At the r2SCAN with spin–orbit coupling level, electrons in InSbSe (Pm) shows a Seebeck coefficient at 300 K (doping 1e+18 per cm³) of -378 μV/K, a Seebeck coefficient at 300 K (doping 1e+19 per cm³) of -186 μV/K, a Seebeck coefficient at 300 K (doping 1e+20 per cm³) of -70 μV/K and a Seebeck coefficient at 300 K (doping 1e+21 per cm³) of -42 μV/K.
According to DFT-r2SCAN, CaGeN (P4/nmm, #129) (+2% uniaxial deformation along [001]) has a lowest optical phonon at the zone centre (negative if imaginary) of 126.5 cm⁻¹.